Simulation summary

Y₂Pd₃Au₄ in Cmcm, NM calculation; r2SCAN; E_f: -0.76 eV atom⁻¹
MgCuZn₃ in Fm3̄m; r2SCAN; E_f: -0.11 eV atom⁻¹
Y₅Co₂Au in I4/mcm; r2SCAN; E_f: -0.29 eV atom⁻¹
LiHfRhSn in F4̄3m; RPA@r²SCAN; E_f: -0.78 eV atom⁻¹
Cr2GeO5 in P-3m1; r²SCAN+U; E_f: -1.97 eV atom⁻¹
RbScS₂ in R3m; WC (remark: doubtful: it includes the strain energy of another functional's geometry); E_f: -1.78 eV atom⁻¹
Ti₂Ta₂AgCu₅ in P4mm; r2SCAN; E_f: 0.05 eV atom⁻¹
CuInSTe in I2₁2₁2₁; PBEsol+D3 (remark: doubtful: it includes the strain energy of another functional's geometry); E_f: -0.35 eV atom⁻¹